Computed values

CuZrSc (Fmmm, no. 69)
functional: r²SCAN
elastic constant C11: 152 GPa
elastic constant C12: 61.9 GPa
elastic constant C13: 64.6 GPa
elastic constant C22: 155 GPa
elastic constant C23: 61.7 GPa
elastic constant C33: 156 GPa

C7H7ClN2 (Cc, no. 9)
functional: r²SCAN+rVV10
elastic constant C46: -5.2 GPa

Ta2O3(TeO3)2 (P21/c)
functional: r²SCAN
elastic constant C46: 2.7 GPa

wurtz-stannite MnCu2SiS4
functional: r²SCAN
elastic constant C44: 26.4 GPa
elastic constant C55: 26.5 GPa
elastic constant C66: 27.7 GPa

AlCaGeF (P4/nmm, no. 129)
functional: r²SCAN
elastic constant C11: 157 GPa
elastic constant C12: 22.1 GPa
elastic constant C13: 33.9 GPa
elastic constant C33: 91.7 GPa
elastic constant C44: 27.2 GPa
elastic constant C66: 28.5 GPa

Mn2PrGe2 (I4/mmm, no. 139)
functional: r²SCAN
elastic constant C11: 160 GPa
elastic constant C12: 40.1 GPa
elastic constant C13: 48.6 GPa
elastic constant C33: 140 GPa
elastic constant C44: 59.2 GPa
elastic constant C66: 54.7 GPa

PtSbSe (P213, no. 198)
functional: r²SCAN
elastic constant C11: 171 GPa
elastic constant C12: 75.3 GPa
elastic constant C44: 36.0 GPa

Ni2Na2KO4 (P21/c, no. 14)
functional: r²SCAN+U
elastic constant C46: 4.3 GPa

Y4PTe2S (P2/m, no. 10)
functional: r²SCAN+rVV10
elastic constant C44: 64.6 GPa
elastic constant C55: 64.3 GPa
elastic constant C66: 52.4 GPa
elastic constant C15: -24.0 GPa
elastic constant C25: 23.5 GPa
elastic constant C35: -0.2 GPa

Pd2Pt4Cu (C2/m)
functional: r²SCAN
elastic constant C11: 314 GPa
elastic constant C12: 210 GPa
elastic constant C13: 170 GPa
elastic constant C22: 289 GPa
elastic constant C23: 195 GPa
elastic constant C33: 321 GPa

AuLaGe3 (I4mm, no. 107)
functional: r²SCAN
remark: elastically unstable
elastic constant C11: 95.6 GPa
elastic constant C12: 107 GPa
elastic constant C13: 58.9 GPa
elastic constant C33: 146 GPa
elastic constant C44: 30.3 GPa
elastic constant C66: 20.3 GPa

C6H16N2O10Te2V2 (P-1, no. 2)
functional: r²SCAN+rVV10
elastic constant C45: 2.7 GPa
elastic constant C46: 1.7 GPa
elastic constant C56: -4.7 GPa

Tl2GeSe3 (P-1, no. 2)
functional: r²SCAN+rVV10
elastic constant C24: -8.5 GPa
elastic constant C25: 0.5 GPa
elastic constant C26: 1.5 GPa
elastic constant C34: 4.2 GPa
elastic constant C35: 4.7 GPa
elastic constant C36: 2.4 GPa

Sr2Zn3GaSn4 (P-4m2)
functional: r²SCAN
remark: elastically unstable
elastic constant C11: 59.7 GPa
elastic constant C12: 63.0 GPa
elastic constant C13: 31.9 GPa
elastic constant C33: 97.4 GPa
elastic constant C44: 32.5 GPa
elastic constant C66: 21.0 GPa

N2H7VO5P (P21, no. 4)
functional: r²SCAN+U+rVV10 and HSE06
elastic constant C44: 20.4 GPa
elastic constant C55: 26.9 GPa
elastic constant C66: 32.0 GPa
elastic constant C15: 2.6 GPa
elastic constant C25: 5.4 GPa
elastic constant C35: 7.3 GPa

BaAgGa2Si (Imm2)
functional: r²SCAN
elastic constant C44: 41.0 GPa
elastic constant C55: 51.0 GPa
elastic constant C66: 35.6 GPa